Calculated properties

Q: What does B1WC give for CsNa2Li3Bi2 in P3m1?
A: The theoretical Eg is 0.69 eV.

Task: estimate the HSE06+BSE result for zinc-blende AlP in F-43m (-0.5% biaxial strain in the (110) plane).
Answer: refractive index at 589 nm including excitonic effects 3.107
Measurements on unstrained AlP (zincblende, F-43m) find a refractive index of 3 (at 500 nm).

Q: What does r²SCAN give for hexagonal YAgSn in P-6m2?
A: The electronic DOS in a window of about ±0.4 eV centered on the Fermi energy is 0.296 states/eV per atom, the intraband plasma frequency ωp (isotropic average) is 1.740 eV, the in-plane Drude plasma frequency is 1.942 eV, the intraband plasma energy for polarisation parallel to the c axis is 1.241 eV, the direction-averaged resistivity scaling figure of merit (ρ0λ) is 75.61 10⁻¹⁶ Ω m² and the in-plane ρλ product is 62.78 10⁻¹⁶ Ω m².

Q: What does r2SCAN+rVV10 shifted to the HSE06 gap give for NaAgC5O5·2H2O in Pbcm?
A: The n (E ∥ a, λ = 589 nm) is 2.44, the refractive index n along [010] at λ = 589 nm is 1.64 and the RI at 589 nm (along c) is 2.45.

Q: What does r²SCAN give for Ca2TiO4 in Fddd (at 600 K)?
A: The size of cubic forces relative to harmonic forces in per cent for classical thermal motion is 22, the percentage contribution of four-phonon processes to the scattering of heat-carrying phonons is 12 and the 100 × κC/(κP + κC) is 26.

Task: estimate the r²SCAN result for tetragonal NbPd9Sb2 in P4/mmm.
Answer: unscreened Drude plasma energy 3.28 eV, minimum Drude plasma frequency over polarization directions 2.69 eV, −ε1/ε2 at 633 nm 0.04, opaque-surface solar absorptance α_sol 39 %, VLT (10 nm film) 17 % and hyperbolic bandwidth 0.00 eV

Q: What does r2SCAN+U give for triclinic Sr12Co10O27 in P1?
A: The valence-band effective DOS at 300 K is 1.2e+21 cm⁻³, the splitting between the top valence band and the next same-spin band is 0.02 eV and the energy separation between the spin-up and spin-down valence-band maxima is 0.00 eV.

Q: What does HSE give for tetragonal Ni2CuAl4 in I4/mmm?
A: The volume per atom is 13.5 Å3/atom.

Q: What does r2SCAN+rVV10 give for BaAu2O4(100) on a NaO(0001) substrate?
A: The interface separation energy is 1.94 J m-2, the d_min (film–substrate) is 2.01 Å and the interfacial dipole is 2.07 eV.

Q: What does r2SCAN+rVV10 give for rhombohedral cesium hexafluoroantimonate (CsSbF6) in R-3?
A: The shear modulus is 8 GPa and the Young's modulus (Y) is 21 GPa.

Q: What does r²SCAN give for rhombohedral Na2ScInI6 in R3?
A: The volume per atom is 39.6 Å3/atom.

Task: estimate the r2SCAN with HSE06 band edges result for phosphorus incorporated on the sulfur sublattice (PS) in tetragonal Nd10S19 in P4_2/n (Wyckoff position 8g (0.08, 0.61, 0.75), chemical potential limit giving the lowest defect formation energy) (remark: further charges may be stable).
Answer: formation energy at the VBM for charge state +1 1.19 eV and formation energy at the VBM for charge state -1 2.00 eV

Task: estimate the r2SCAN with HSE06 band edges result for molybdenum incorporated on the technetium sublattice (MoTc) in scheelite-type potassium pertechnetate in I4_1/a (in the growth regime where the defect forms most readily) (remark: further charges may be stable).
Answer: formation energy at the VBM for charge state 0 1.54 eV and formation energy at the VBM for charge state -1 4.30 eV

Task: estimate the r²SCAN result for trigonal ThCu2P2 in P-3m1 (calculated at 300 K).
Answer: median group velocity vg of the heat carriers in the direction of maximum thermal conductivity 1.6 km s⁻¹ and median heat-carrier lifetime in the most thermally conductive direction 21 ps

Q: What does r²SCAN give for orthorhombic Ca4N2Se in Cmcm?
A: The harmonic mean of the directional hole effective masses is 1.198 mₑ.

Q: What does r2SCAN+rVV10 give for PbS(100) on a PbSe(100) substrate?
A: The interface separation energy is 0.717 J m-2, the d_min (film–substrate) is 2.99 Å and the interfacial dipole is 0.0441 eV.